{"formula": "MgZnBr4", "sg": "C2/m, #12", "case": "nanosheet, 3 ML", "xc": "PBE+D3(BJ)", "energy of cleavage [J m⁻²]": 0.2}
{"formula": "InGaS2", "sg": "R3m", "case": "sheet, 1 layer", "xc": "PBE+D3(BJ)", "energy of cleavage [J m⁻²]": 0.3}
{"formula": "SnPtS4", "sg": "C2/m, #12", "case": "nanosheet, layer number N = 1", "xc": "rev-vdW-DF2", "energy of cleavage [J m⁻²]": 0.3}
{"formula": "WSeTe", "sg": "P-3m1, #164", "case": "nanosheet, 2 ML", "xc": "PET-OMat-S+D3(BJ) (machine-learned potential)", "energy of cleavage [J m⁻²]": 0.6}